Crystal  Method  Remark  Dielectric constant (electronic part)  Static dielectric constant ε$_0$
amorphous In38Ga35Sn27 oxide  r²SCAN+rVV10  a learned potential made the glass  4.17  15.2
a-Si$_{0.68}$B$_{0.22}$Mg$_{0.1}$O$_{0.442}$N$_{0.898}$  r²SCAN+rVV10  a learned potential made the glass  3.40  7.39
amorphous Si92B8 oxynitride with 92% N  r²SCAN+rVV10  a learned potential made the glass  3.99  7.93
amorphous Hf71La23Al6 oxynitride with 36% N  r²SCAN+rVV10  a learned potential made the glass  5.26  23.8
a-Al$_{0.73}$La$_{0.27}$O$_{0.644}$N$_{0.571}$  r²SCAN+rVV10  a learned potential made the glass  4.16  16.0
a-SiO$_{1.31}$N$_{0.46}$  r²SCAN+rVV10  a learned potential made the glass; the cells have voids  2.59  4.79